Simulation summary

Crystal & Space group & System & Method & Orientationally averaged lattice thermal conductivity κ_lat with grain-boundary scattering (d = 20 nm, T = 300 K, ML potential, BTE) [W/mK] \\
\hline
ZnSi₂Se & R3m & temperature: 300, grain: 20 & Boltzmann equation in PET-MAD, on a structure that the potential relaxed and DFT didn't & 6.19 \\